Simulation summary

orthorhombic Pt3Si, n-type carriers by r²SCAN with spin–orbit coupling (remark: The undoped crystal's own electrons and holes change the coefficient by 10 μV/K or more up to 10²¹ per cm³ at 300 K, up to 10²¹ at 600 K and up to 10²¹ at 900 K, and the second set's often at heavier doping and lower temperature too. Those values, of which some even have their sign reversed, hang on the overlap, and on giving electrons and holes the same relaxation time) => Seebeck coefficient α for a doping density of 1e+18/cm³ at 300 K 4 μV/K, Seebeck coefficient α for a doping density of 1e+19/cm³ at 300 K 4 μV/K, Seebeck coefficient α for a doping density of 1e+20/cm³ at 300 K 2 μV/K, Seebeck coefficient α for a doping density of 1e+21/cm³ at 300 K -11 μV/K
AlZn2PdRh2Zr3 (space group #38) by r2SCAN => elastic stiffness C44 43.7 GPa, elastic stiffness C55 62.8 GPa, elastic stiffness C66 69.8 GPa
Fm-3m CsF(100) on Fm-3m PbSe(100) by r²SCAN+rVV10 with HSE06 band edges => hole barrier from the film into the substrate -4.03 eV, electron barrier from the substrate into the film 3.01 eV
La6Zn5Bi (space group Cmmm) by r2SCAN => magnetization M 0.00 μB/atom
Ge(SeO3)2 (space group P21/c), interstitial Li, in the growth that favours it most by r²SCAN with HSE06 band edges (remark: further charges may be stable) => defect formation energy at mid-gap 0.92 eV
perovskite-type Sc3BIn by PBEsol => maximum zone-centre phonon frequency ω_max of the modelled cell 517.3 cm-1, Poisson's ratio (Voigt–Reuss–Hill average) 0.218, longitudinal sound speed in the polycrystalline material 6.061 km s⁻¹, polycrystalline transverse sound velocity 3.639 km s⁻¹, elastic Debye temperature θ_D 441.8 K
Hf4NiB (space group P63/mmc) by r2SCAN => formation energy from the elements -0.16 eV/atom
Im-3m Fe(110) on R-3 CaMgC2O6(10-11) by r²SCAN+rVV10 with HSE06 band edges (remark: this method failed a lab check: a barrier's change between two metals on one substrate) => E_c − E_F at the interface 2.33 eV, E_F − E_v at the interface 4.87 eV
RhFeGe (space group #129) by r2SCAN => formation energy from the elements -0.34 eV/atom
Al4Cu2Fe (space group #139) by r2SCAN => volume 14.0 Å³/atom
Ir2MgSc2Sb2 (space group #166) by Meep, on r²SCAN => wire-grid polarizer extinction ratio at 365 nm 28.3 dB, WGP transmittance at 365 nm 65 %
AgSnO(AsO4) (space group C2/c), As on Sn's site by r²SCAN with HSE06 band edges (remark: further charges may be stable) => (+/-) thermodynamic transition level above the valence band edge 1.91 eV, (+/-) thermodynamic transition level below the conduction band edge 0.39 eV